DFT results

RbCd2ScBr8 (rubidium cadmium scandium bromide) (C2/m) by r²SCAN+rVV10 => minimum cadmium–bromine bond distance d_min 2.51 Å, minimum scandium–bromine bond distance d_min 2.64 Å, minimum rubidium–bromine bond distance d_min 3.48 Å